Q: What does r²SCAN give for sodium sulfite (Na2SO3) (space group P-3) (at 300 K)?
A: The cubic forces at classical thermal displacements percent of harmonic is 17.

Q: What does r2SCAN+rVV10 give for Ba3CrS5 (space group P6_3/mcm)?
A: The mean Bader basin volume (Ba) is 24.8 Å³, the mean Bader basin volume (Cr) is 9.8 Å³ and the mean Bader basin volume (S) is 27.1 Å³.

Task: estimate the r²SCAN result for TiFeP (space group Pnma).
Answer: elastic constant (C11) 319 GPa, elastic constant (C12) 141 GPa, elastic constant (C13) 71.7 GPa, elastic constant (C22) 284 GPa, elastic constant (C23) 103 GPa and elastic constant (C33) 281 GPa

Q: What does r²SCAN give for ScRu2Si (space group Cmcm)?
A: The nearest neighbours (Ru–Si) is 2.42 Å and the nearest neighbours (Sc–Ru) is 2.82 Å.

Q: What does r²SCAN give for Ba3SmRu2O9 (space group P6_3/mmc)?
A: The electron density of states mass is 2.4 m_e, the effective density of conduction states at 300 K is 9.1e+19 per cm³, the distance to the next conduction band of its spin is 0.06 eV, the hole mass is 12 m_e, the hole density of states mass is 10 m_e and the effective density of valence states at 300 K is 8.4e+20 per cm³.

Q: What does PBEsol+DMFT at 600 K with a fixed double counting, paramagnetic give for TmCoIn5 (space group P4/mmm) (remark: 4f levels left out; 4f moments left out)?
A: The paramagnet's gap by DMFT is 0.0 eV, the mass enhancement by DMFT is 1.17, the electronic heat capacity coefficient γ by DMFT, per formula unit is 6.8 mJ/(mol K²), the largest instantaneous local moment along one axis by DMFT is 1.37 μB and the paramagnet's largest lasting local moment along one axis by DMFT is 0.14 μB.

Task: estimate the r²SCAN result for a Co2Si/BP (001) stack.
Answer: interface energy 1.61 J/m²

Q: What does r²SCAN give for HfTi2Ge (space group Cmcm)?
A: The net moment is 0.00 μB/atom.

Task: estimate the r2SCAN+rVV10 result for a neutral vacancy on the Se sublattice in InSbSe2 (space group R-3m) (Se-rich) (remark: ends as Sb on Se's site beside a vacancy of Sb).
Answer: unrelaxed formation energy 2.18 eV

Q: What does r2SCAN with HSE06 band edges give for antisite As on the Ga sublattice in CuAu-ordered GaAs0.5P0.5 (in the growth that favours it most) (remark: further charges may be stable)?
A: The formation energy with Fermi level at valence band top (charge +2) is 0.47 eV, the formation energy with Fermi level at valence band top (charge +1) is 0.87 eV and the formation energy with Fermi level at valence band top (charge 0) is 1.69 eV.

Q: What does r²SCAN give for HoAsSe (space group Pnma) (at 300 K)?
A: The median speed (heat carriers along the worst direction) is 1.6 km/s and the median lifetime (heat carriers along the worst direction) is 12 ps.

Task: estimate the GGA-PBEsol result for GeScGaTe4 (space group I-4).
Answer: density 5.007 g/cm³, mean distance to the nearest neighbour 2.695 Å, lattice constant a 6.208 Å, lattice constant c 12.01 Å, mean distance from Sc to its 4 nearest neighbours 2.784 Å and mean distance from Ga to its 4 nearest neighbours 2.646 Å

Task: estimate the rev-vdW-DF2 result for substitutional P on the Se site (site 2 of 4) in NbMo3Se8 (space group P-6m2) (1 in 24).
Answer: density of states within about 0.4 eV of the Fermi level 0.349 states/eV per atom

Q: What does HSE give for ordered Ga0.875Al0.125P0.25Sb0.75 (space group R3m) (remark: doubtful: it includes the strain energy of another functional's geometry)?
A: The energy of formation is -0.26 eV/atom.

Q: What does r²SCAN give for Na2Ba3Pd (space group Cmmm)?
A: The net moment is 0.00 μB/atom.

Task: estimate the r2SCAN+U result for CaLaMo2O8 (space group I-4).
Answer: Neel temperature 2.6 K, mean field temperature 5.5 K and Curie Weiss temperature -3.3 K

Task: estimate the r2SCAN with HSE06 band edges result for Nb on Mo's site in BaMo4O8(PO4)2 (space group I-42m).
Answer: transition level above valence band (+1/0) 0.99 eV, transition level below conduction band (+1/0) 2.23 eV, transition level above valence band (0/-1) 2.24 eV and transition level below conduction band (0/-1) 0.98 eV

Q: What does r²SCAN give for Y3Pd5Si (space group Imma)?
A: The permittivity at 633 nm (ε1) is -2.5 and the permittivity at 633 nm (ε2) is 16.

Task: estimate the HSE06+D3 result for carbonyl sulfide (COS) (space group R3m) (at 4.5 GPa).
Answer: lowest optical phonon at the zone centre (negative if imaginary) 158.8 cm⁻¹

Q: What does r²SCAN give for GdRu2B2 (space group Fddd)?
A: The percent change of axes for 1 percent of volume (a) is 0.24, the percent change of axes for 1 percent of volume (b) is 0.33 and the percent change of axes for 1 percent of volume (c) is 0.44.

Task: estimate the r2SCAN+U result for FeGaRuO6 (space group P-31c).
Answer: field gradient Vzz (Ru) 6.97 ×10²¹ V/m², field gradient's asymmetry (Ru) 0.00, quadrupole coupling size (Ru) 77.5 MHz, highest NQR line (Ru) 23.2 MHz, field gradient Vzz (O) -4.04 ×10²¹ V/m² and field gradient's asymmetry (O) 0.86

Task: estimate the r2SCAN+rVV10 result for Mg2MnSe3 (space group Imm2).
Answer: elastic constant (C44) 23.5 GPa, elastic constant (C55) 23.6 GPa and elastic constant (C66) 9.2 GPa

Task: estimate the MS-PBEl result for Mg5Zr3 (space group I4/mmm) (-1.5% biaxial strain in the (001) plane).
Answer: computed band gap 0.00 eV

Task: estimate the r²SCAN result for Ca3AgGa3Si2 (space group P-62m).
Answer: volume 20.5 Å³/atom